Within GW (G0W0 from r2SCAN), α-LaS2 (P21/c) is found to have a theoretical minimum vertical gap between the valence and conduction bands of 2.16 eV, a QP renormalization factor Z_VBM of 0.76, a quasi-particle pole strength at the conduction band bottom of 0.80, a theoretical E_g^SOC of 1.57 eV and a theoretical smallest direct gap including spin–orbit coupling (SOC) of 2.16 eV.
Cs3TmF6 (P-1) was studied in r²SCAN (remark: 4f levels left out), where its theoretical minimum vertical gap between the valence and conduction bands equals 7.12 eV.